Calculated properties

We ran r2SCAN+rVV10 on a N(i) center in magnesium zinc telluride (Mg2ZnTe3) (No. 9) and found that its binding energy of an extra nitrogen atom to the host lattice is -2.69 eV, its ΔV on adding one N atom is 8.3 Å³ and its change in the cell's net magnetic moment due to a single nitrogen interstitial is 1 Bohr magnetons.